Simulation summary

orthorhombic FeMgF₅ in Amm2, no. 38, temperature: 300 by Boltzmann equation in PET-OMat, on a structure that the potential relaxed and DFT didn't => average κL at 300 K (MLIP, BTE) 3.18 W/m-K, MLIP-BTE lattice thermal conductivity κL in the best-conducting direction at 300 K 5.62 W/m-K, lowest principal lattice thermal conductivity (LTC) at 300 K from a phonon BTE calculation with a machine learning potential (MLP) 1.37 W/m-K, ratio of maximum to minimum directional lattice thermal conductivity at 300 K from the Boltzmann transport equation with a machine learning interatomic potential 4.09, isotropic average of κl at 300 K in the absence of isotopic disorder (MLFF-based Boltzmann transport calculation) 3.18 W/m-K, mean frequency-normalised phonon linewidth at 300 K from MLIP-based Boltzmann transport 7.79 %
cubic Pd₂₀Y₃P₆ in Fm3̄m, no. 225 by r²SCAN with the coupling to phonons => Sommerfeld constant from r2SCAN with any spin-orbit coupling correction included 47.72 mJ/(mol K²)
tetragonal Tl₆SI₄ in P4/mnc, no. 128 by r²SCAN+rVV10 => electron band mass 0.28 m0
La2ScGaO6 in P21/c by r²SCAN shifted to the HSE06 gap => RI at 589 nm (close to the ab-plane normal) 2.07, nb(589 nm) 2.08, real part of the refractive index at 589 nm with the electric field 5° off the a axis 2.10
Li2ZnW2O8 in P-1 by r²SCAN shifted to the HSE06 gap => long-wavelength refractive index 2.11, ion-clamped dielectric constant 4.45, refractive index n (λ = 589 nm) 2.16, long-wavelength birefringence 0.106, birefringence at 589 nm 0.118, νd 30
cubic InRhNiZr in F4̄3m, no. 216 by r²SCAN => L* (CIELAB colour) 73, a* (CIELAB colour) -7, color parameter b* -4, chroma in the CIE L*a*b* colour space 8
orthorhombic ordered Rb₀.₅K₀.₅AuSe₀.₅S₀.₅ in Amm2, no. 38 by HSE (remark: doubtful: it includes the strain energy of another functional's geometry) => mixing energy relative to RbKAu₂S₂ and RbKAu₂Se₂ in the Amm2 structure 5.218 meV/atom
anticotunnite Cs₂Se by r²SCAN+rVV10 and r²SCAN => electron Fröhlich parameter αe 2.40, binding energy of the electron polaron 37 meV, polaron effective mass m*p (electron) 0.48 m0, mean longitudinal optical phonon energy 15 meV
Zr10RhSnSb4 in I422 by r²SCAN => cell volume per atom 21.8 Å^3/atom
tetragonal CuAuSb₂O₂Se₂ in P4̄m2, no. 115 by r²SCAN => cell volume per atom 17.2 Å^3/atom
monoclinic PaLaCa₂N₄ in P2/m, no. 10 by r²SCAN => electric field gradient Vzz at La 16.8 ×10²¹ V/m², (Vxx − Vyy)/Vzz at the La site 0.91, size of the La NMR quadrupolar coupling CQ 83.5 MHz, highest NQR transition frequency for La 16.3 MHz, electric field gradient Vzz at Pa 29.5 ×10²¹ V/m², (Vxx − Vyy)/Vzz at the Pa site 0.15
mullite-type Al₄Bi₂O₉ by G0W0 from r²SCAN, before the exciton => calculated G0W0 band gap without excitonic effects 4.81 eV
triclinic TiTl₂RbBr₆ in P1̄, no. 2 by r²SCAN+U+rVV10 shifted to the HSE06 gap => calculated optical absorption onset relative to Eg 1.16 eV, direct-transition absorption onset at α = 10 × 10⁴ cm⁻¹ 3.81 eV, α_direct at λ = 589 nm 0.00 per μm, ideal PCE at 0.5 μm absorber thickness (direct transitions only) 2.5 %
CoP2O6 in P-31m by EV93 (remark: not the ground state) => maximum local spin moment 2.691 μ_B
PdRhO4 in Fdd2 by r²SCAN => cell volume per atom 10.4 Å^3/atom
GaCrSe3 in Pnma by r²SCAN => energy above the convex hull 0.0 meV/atom, atomisation energy per atom 3.58 eV per atom, calculated density 4.94 g/cm³